First-principles data

* Co₂Rh in C2/m: DFT (r2SCAN) N_3d(EF) of Co in states/(eV·Co atom) 0.73, N_4d(EF) of Rh in states/(eV·Rh atom) 0.65
* ordered Ba₀.₅Ca₀.₅Pt₂ in F-43m: DFT (r2SCAN) N_5d(EF) of Ba in states/(eV·Ba atom) 0.67, N_3d(EF) of Ca in states/(eV·Ca atom) 0.26, N_5d(EF) of Pt in states/(eV·Pt atom) 0.57
* Ti5V8 in R-3m: DFT (r2SCAN) N_3d(EF) of Ti in states/(eV·Ti atom) 1.21, N_3d(EF) of V in states/(eV·V atom) 1.14
* CuNiTeO₆ in P4₂nm: r²SCAN+U N_3d(EF) of Cu in states/(eV·Cu atom) 0.073, N_3d(EF) of Ni in states/(eV·Ni atom) 0.15, N_5s(EF) of Te in states/(eV·Te atom) 0.002, N_5p(EF) of Te in states/(eV·Te atom) 0.007, N_2p(EF) of O in states/(eV·O atom) 0.059
* LiUPuSe₄ in Imma: r²SCAN+rVV10 N_6d(EF) of U in states/(eV·U atom) 0.028, N_5f(EF) of U in states/(eV·U atom) 0.65, N_6d(EF) of Pu in states/(eV·Pu atom) 0.084, N_5f(EF) of Pu in states/(eV·Pu atom) 0.13, N_4p(EF) of Se in states/(eV·Se atom) 0.021
* Ra₂EuUO₆ in P2₁/c: DFT (r2SCAN) N_6d(EF) of Ra in states/(eV·Ra atom) 0.026, N_5d(EF) of Eu in states/(eV·Eu atom) 0.002, N_4f(EF) of Eu in states/(eV·Eu atom) 4.81, N_6d(EF) of U in states/(eV·U atom) 0.011, N_5f(EF) of U in states/(eV·U atom) 5.66, N_2p(EF) of O in states/(eV·O atom) 0.037
* Y₂ScAl in Imm2: DFT (r2SCAN) N_4d(EF) of Y in states/(eV·Y atom) 1.03, N_3d(EF) of Sc in states/(eV·Sc atom) 0.99, N_3p(EF) of Al in states/(eV·Al atom) 0.36
* Ba₆SrMg₂ in C2/m: DFT (r2SCAN) N_5d(EF) of Ba in states/(eV·Ba atom) 0.77, N_4d(EF) of Sr in states/(eV·Sr atom) 0.68
* Sr₂MgGa₃ in Fmmm: DFT (r2SCAN) N_4d(EF) of Sr in states/(eV·Sr atom) 0.44, N_4s(EF) of Ga in states/(eV·Ga atom) 0.011, N_4p(EF) of Ga in states/(eV·Ga atom) 0.42
* BaMg3Au in Pm-3m: DFT (r2SCAN) N_5d(EF) of Ba in states/(eV·Ba atom) 0.58, N_5d(EF) of Au in states/(eV·Au atom) 0.029
* Ni₁₃In₉ in C2/m: DFT (r2SCAN) N_3d(EF) of Ni in states/(eV·Ni atom) 0.60, N_5s(EF) of In in states/(eV·In atom) 0.047, N_5p(EF) of In in states/(eV·In atom) 0.29
* Pd₂VTe₄ in C2/m: DFT (r2SCAN) N_4d(EF) of Pd in states/(eV·Pd atom) 0.43, N_3d(EF) of V in states/(eV·V atom) 0.81, N_5s(EF) of Te in states/(eV·Te atom) 0.032, N_5p(EF) of Te in states/(eV·Te atom) 0.47
* Pd₃CuAu in C2/c: DFT (r2SCAN) N_4d(EF) of Pd in states/(eV·Pd atom) 0.93, N_3d(EF) of Cu in states/(eV·Cu atom) 0.22, N_5d(EF) of Au in states/(eV·Au atom) 0.26
* CaAu₂Zn₃ in C2/m: DFT (r2SCAN) N_3d(EF) of Ca in states/(eV·Ca atom) 0.35, N_5d(EF) of Au in states/(eV·Au atom) 0.047, N_3d(EF) of Zn in states/(eV·Zn atom) 0.005
* Ca₂LaYSe₄ in P2/m: r²SCAN+rVV10 N_3d(EF) of Ca in states/(eV·Ca atom) 0.27, N_5d(EF) of La in states/(eV·La atom) 0.99, N_4f(EF) of La in states/(eV·La atom) 0.17, N_4d(EF) of Y in states/(eV·Y atom) 1.04, N_4p(EF) of Se in states/(eV·Se atom) 0.064
* Cu₂NiSiSe₄ in Fmm2: DFT (r2SCAN) N_3d(EF) of Cu in states/(eV·Cu atom) 0.081, N_3d(EF) of Ni in states/(eV·Ni atom) 0.93, N_3p(EF) of Si in states/(eV·Si atom) 0.041, N_4p(EF) of Se in states/(eV·Se atom) 0.097
* Ni21Ge2B6 in Fm-3m: DFT (r2SCAN) N_3d(EF) of Ni in states/(eV·Ni atom) 0.64, N_4s(EF) of Ge in states/(eV·Ge atom) 0.088, N_4p(EF) of Ge in states/(eV·Ge atom) 0.24, N_2p(EF) of B in states/(eV·B atom) 0.17
* VPd₅Cu₄ in Pmma: DFT (r2SCAN) N_3d(EF) of V in states/(eV·V atom) 1.51, N_4d(EF) of Pd in states/(eV·Pd atom) 0.28, N_3d(EF) of Cu in states/(eV·Cu atom) 0.16
* Mg3W2Al18 in Fd-3m: DFT (r2SCAN) N_5d(EF) of W in states/(eV·W atom) 0.42, N_3p(EF) of Al in states/(eV·Al atom) 0.12
* BaFeF6 in R-3m: r²SCAN+U N_5d(EF) of Ba in states/(eV·Ba atom) 0.036, N_3d(EF) of Fe in states/(eV·Fe atom) 1.27, N_2p(EF) of F in states/(eV·F atom) 0.46
* Fe₄CoGe₂ in R-3m: DFT (r2SCAN) N_3d(EF) of Fe in states/(eV·Fe atom) 0.49, N_3d(EF) of Co in states/(eV·Co atom) 0.93, N_4s(EF) of Ge in states/(eV·Ge atom) 0.044, N_4p(EF) of Ge in states/(eV·Ge atom) 0.22
* YPt2Ge in Pnma: DFT (r2SCAN) N_4d(EF) of Y in states/(eV·Y atom) 0.40, N_5d(EF) of Pt in states/(eV·Pt atom) 0.16, N_4s(EF) of Ge in states/(eV·Ge atom) 0.029, N_4p(EF) of Ge in states/(eV·Ge atom) 0.27
* MnNiAu in Cmcm: DFT (r2SCAN) N_3d(EF) of Mn in states/(eV·Mn atom) 0.22, N_3d(EF) of Ni in states/(eV·Ni atom) 0.43, N_5d(EF) of Au in states/(eV·Au atom) 0.073
* PdAu₂Sb₄ in C2/m: DFT (r2SCAN) N_4d(EF) of Pd in states/(eV·Pd atom) 0.30, N_5d(EF) of Au in states/(eV·Au atom) 0.14, N_5s(EF) of Sb in states/(eV·Sb atom) 0.074, N_5p(EF) of Sb in states/(eV·Sb atom) 0.56